Simulation summary

r2SCAN+rVV10 gives Ca4As2Se in Fd-3m, #227 (T/K = 600) a third- to second-order force ratio F_3/F_2 in percent at classical thermal displacements of 29, a percentage of the inverse lifetime of heat-carrying phonons due to four-phonon collisions of 10 and a percentage of lattice thermal conductivity from wave-like tunnelling of 12.
r²SCAN predicts that ZnO in R3m, #160 (T/K = 300) has a third- to second-order force ratio F_3/F_2 in percent at classical thermal displacements of 22, a percentage of the inverse lifetime of heat-carrying phonons due to four-phonon collisions of 14 and a percentage of lattice thermal conductivity from wave-like tunnelling of 1.
r2SCAN+rVV10 predicts that GeSiSe3 in C2/m (at 600 K) has a third- to second-order force ratio F_3/F_2 in percent at classical thermal displacements of 24, a percentage of the inverse lifetime of heat-carrying phonons due to four-phonon collisions of 18 and a percentage of lattice thermal conductivity from wave-like tunnelling of 5.
r2SCAN+U gives Co3Cr4(PO4)6 in P-1, #2 (T/K = 600) a third- to second-order force ratio F_3/F_2 in percent at classical thermal displacements of 18, a percentage of the inverse lifetime of heat-carrying phonons due to four-phonon collisions of 13 and a percentage of lattice thermal conductivity from wave-like tunnelling of 24.
r2SCAN+U gives BaCo2Sn2O7 in C2/m, #12 (T/K = 300) a third- to second-order force ratio F_3/F_2 in percent at classical thermal displacements of 15, a percentage of the inverse lifetime of heat-carrying phonons due to four-phonon collisions of 9 and a percentage of lattice thermal conductivity from wave-like tunnelling of 13.
r²SCAN predicts that PdP2O7 in P21/c, #14 (T/K = 300) has a third- to second-order force ratio F_3/F_2 in percent at classical thermal displacements of 13, a percentage of the inverse lifetime of heat-carrying phonons due to four-phonon collisions of 19 and a percentage of lattice thermal conductivity from wave-like tunnelling of 7.
r²SCAN gives Gd5O4(SeO3)2Br3 in C2/m, #12 (T/K = 300) a third- to second-order force ratio F_3/F_2 in percent at classical thermal displacements of 15, a percentage of the inverse lifetime of heat-carrying phonons due to four-phonon collisions of 27 and a percentage of lattice thermal conductivity from wave-like tunnelling of 37.
r2SCAN+rVV10 gives Ga3AlSe4 in P63mc, #186 (T/K = 600) a third- to second-order force ratio F_3/F_2 in percent at classical thermal displacements of 24, a percentage of the inverse lifetime of heat-carrying phonons due to four-phonon collisions of 16 and a percentage of lattice thermal conductivity from wave-like tunnelling of 1.
r²SCAN predicts that Ca9Sn3N2 in P-3m1, #164 (T/K = 600) has a third- to second-order force ratio F_3/F_2 in percent at classical thermal displacements of 23, a percentage of the inverse lifetime of heat-carrying phonons due to four-phonon collisions of 16 and a percentage of lattice thermal conductivity from wave-like tunnelling of 16.
r²SCAN gives MgRuO4 in P21/c, #14 (T/K = 600) a third- to second-order force ratio F_3/F_2 in percent at classical thermal displacements of 24, a percentage of the inverse lifetime of heat-carrying phonons due to four-phonon collisions of 15 and a percentage of lattice thermal conductivity from wave-like tunnelling of 15.
r²SCAN gives sulvanite Cu3NbSe4 in P-43m (at 300 K) a third- to second-order force ratio F_3/F_2 in percent at classical thermal displacements of 18, a percentage of the inverse lifetime of heat-carrying phonons due to four-phonon collisions of 12 and a percentage of lattice thermal conductivity from wave-like tunnelling of 1.
r²SCAN gives Na2Ge3P3 in C2/m, #12 (T/K = 300) a third- to second-order force ratio F_3/F_2 in percent at classical thermal displacements of 18, a percentage of the inverse lifetime of heat-carrying phonons due to four-phonon collisions of 20 and a percentage of lattice thermal conductivity from wave-like tunnelling of 11.
r2SCAN+rVV10 predicts that AuAsO2 in C2, #5 (T/K = 600) has a third- to second-order force ratio F_3/F_2 in percent at classical thermal displacements of 23, a percentage of the inverse lifetime of heat-carrying phonons due to four-phonon collisions of 42 and a percentage of lattice thermal conductivity from wave-like tunnelling of 23.
r²SCAN predicts that L11 PtCu in R-3m, #166 (T/K = 600) has a third- to second-order force ratio F_3/F_2 in percent at classical thermal displacements of 25, a percentage of the inverse lifetime of heat-carrying phonons due to four-phonon collisions of 16 and a percentage of lattice thermal conductivity from wave-like tunnelling of 4.
r2SCAN+U gives CaNiPd3O8 in R-3m, #166 (T/K = 300) a third- to second-order force ratio F_3/F_2 in percent at classical thermal displacements of 14, a percentage of the inverse lifetime of heat-carrying phonons due to four-phonon collisions of 4 and a percentage of lattice thermal conductivity from wave-like tunnelling of 2.
r²SCAN predicts that MgZnS2 in I-42d, #122 (T/K = 600) has a third- to second-order force ratio F_3/F_2 in percent at classical thermal displacements of 30, a percentage of the inverse lifetime of heat-carrying phonons due to four-phonon collisions of 16 and a percentage of lattice thermal conductivity from wave-like tunnelling of 4.
r2SCAN+U gives SrCo2(AsO4)2 in R-3, #148 (T/K = 300) a third- to second-order force ratio F_3/F_2 in percent at classical thermal displacements of 16 and a percentage of lattice thermal conductivity from wave-like tunnelling of 34.
r2SCAN+rVV10 gives Zn3Al2Te6 in R3, #146 (T/K = 300) a third- to second-order force ratio F_3/F_2 in percent at classical thermal displacements of 20, a percentage of the inverse lifetime of heat-carrying phonons due to four-phonon collisions of 9 and a percentage of lattice thermal conductivity from wave-like tunnelling of 2.
r²SCAN predicts that HgZnS2 in I-42d, #122 (T/K = 300) has a third- to second-order force ratio F_3/F_2 in percent at classical thermal displacements of 24, a percentage of the inverse lifetime of heat-carrying phonons due to four-phonon collisions of 34 and a percentage of lattice thermal conductivity from wave-like tunnelling of 9.
r²SCAN gives MnAl2Se3S in P1 (at 300 K) a third- to second-order force ratio F_3/F_2 in percent at classical thermal displacements of 18, a percentage of the inverse lifetime of heat-carrying phonons due to four-phonon collisions of 8 and a percentage of lattice thermal conductivity from wave-like tunnelling of 1.
r²SCAN predicts that Ca2ZnMoO6 in R3, #146 (T/K = 300) has a third- to second-order force ratio F_3/F_2 in percent at classical thermal displacements of 16, a percentage of the inverse lifetime of heat-carrying phonons due to four-phonon collisions of 8 and a percentage of lattice thermal conductivity from wave-like tunnelling of 18.
r2SCAN+U gives BaMn3(P2O7)2 in P21/c, #14 (T/K = 600) a third- to second-order force ratio F_3/F_2 in percent at classical thermal displacements of 19, a percentage of the inverse lifetime of heat-carrying phonons due to four-phonon collisions of 13 and a percentage of lattice thermal conductivity from wave-like tunnelling of 41.
r2SCAN+U gives NiPdF6 in R-3 (at 300 K) a third- to second-order force ratio F_3/F_2 in percent at classical thermal displacements of 17, a percentage of the inverse lifetime of heat-carrying phonons due to four-phonon collisions of 7 and a percentage of lattice thermal conductivity from wave-like tunnelling of 2.
r²SCAN predicts that InAl2CrS6 in C2/c, #15 (T/K = 300) has a third- to second-order force ratio F_3/F_2 in percent at classical thermal displacements of 17, a percentage of the inverse lifetime of heat-carrying phonons due to four-phonon collisions of 9 and a percentage of lattice thermal conductivity from wave-like tunnelling of 6.
r²SCAN predicts that Sr3YRhO6 in R-3c (at 600 K) has a third- to second-order force ratio F_3/F_2 in percent at classical thermal displacements of 20, a percentage of the inverse lifetime of heat-carrying phonons due to four-phonon collisions of 10 and a percentage of lattice thermal conductivity from wave-like tunnelling of 20.
r²SCAN predicts that ZrOSe in P213, #198 (T/K = 600) has a third- to second-order force ratio F_3/F_2 in percent at classical thermal displacements of 19, a percentage of the inverse lifetime of heat-carrying phonons due to four-phonon collisions of 5 and a percentage of lattice thermal conductivity from wave-like tunnelling of 5.
r²SCAN gives Tb2O2S in P-3m1, #164 (T/K = 300) a third- to second-order force ratio F_3/F_2 in percent at classical thermal displacements of 14, a percentage of the inverse lifetime of heat-carrying phonons due to four-phonon collisions of 4 and a percentage of lattice thermal conductivity from wave-like tunnelling of 1.
r²SCAN gives Sc4Ti3O12 in P1 (at 300 K) a third- to second-order force ratio F_3/F_2 in percent at classical thermal displacements of 13, a percentage of the inverse lifetime of heat-carrying phonons due to four-phonon collisions of 12 and a percentage of lattice thermal conductivity from wave-like tunnelling of 40.
r²SCAN gives LiCaN in Pnma, #62 (T/K = 600) a third- to second-order force ratio F_3/F_2 in percent at classical thermal displacements of 23, a percentage of the inverse lifetime of heat-carrying phonons due to four-phonon collisions of 7 and a percentage of lattice thermal conductivity from wave-like tunnelling of 14.
r²SCAN gives InSbO4 in Cmmm (at 600 K) a third- to second-order force ratio F_3/F_2 in percent at classical thermal displacements of 19, a percentage of the inverse lifetime of heat-carrying phonons due to four-phonon collisions of 13 and a percentage of lattice thermal conductivity from wave-like tunnelling of 3.
r2SCAN+U gives MnZr(AsO4)2 in I-4m2, #119 (T/K = 600) a third- to second-order force ratio F_3/F_2 in percent at classical thermal displacements of 21, a percentage of the inverse lifetime of heat-carrying phonons due to four-phonon collisions of 14 and a percentage of lattice thermal conductivity from wave-like tunnelling of 18.
r2SCAN+rVV10 gives RhTe6I3 in R-3c, #167 (T/K = 300) a third- to second-order force ratio F_3/F_2 in percent at classical thermal displacements of 18, a percentage of the inverse lifetime of heat-carrying phonons due to four-phonon collisions of 16 and a percentage of lattice thermal conductivity from wave-like tunnelling of 11.